First-principles data

DFT-PBE run on hafnium oxide (P42/nmc) finished: unit cell volume = 67.81 Å³, number of formula units Z = 2